First-principles data

La3AuIn3Ge2 in No. 189 | DFT-r2SCAN | volume 26 Å³/atom
CuScSeS in No. 12 | DFT-r2SCAN | energy above hull 1 meV/atom | cohesive energy 4.74 eV/atom | density 4.65 g/cm³